Calculated properties

Compound  Space group  System  Method  Remark  Result
KRbSeSiTe2  #12  -  r2SCAN+rVV10  -  volume 36.0 Å³/atom
MoSi3V12  #47  -  r2SCAN  -  states at the Fermi level 0.89 per eV per atom
YSc3O6  R3  -  PBEsol  -  formation energy -3.60 eV/atom
CaGaO5Ta  #15  -  r2SCAN  -  highest polar longitudinal frequency 824 cm-1
Ca2FeGe3Ir4  #115  -  PET-OMat-S (machine-learned potential)  -  bulk modulus 136 GPa
HfN4Sc2Ta  #10  -  r2SCAN  metallic, and in good metals electrons carry most of the heat  bulk over shear modulus 1.46; longitudinal sound speed 7.29 km/s; transverse sound speed 4.36 km/s; mean sound speed 4.82 km/s; Debye temperature 643 K; minimum lattice thermal conductivity 1.8 W/(m K)
Ba2Sn  Pnma  Sb on Sn's site  HSE06  further charges may be stable  transition level above valence band (+1/0) 0.36 eV; transition level below conduction band (+1/0) 0.00 eV
a-Ge30P10Te43Se17  -  -  r2SCAN+rVV10  a learned potential made the glass; its conductivities tend to be high  Cahill-Pohl minimum thermal conductivity at 300 K 0.28 W/(m K); Cahill-Pohl minimum thermal conductivity at high temperature 0.29 W/(m K); longitudinal speed of sound 2.43 km/s; transverse speed of sound 1.35 km/s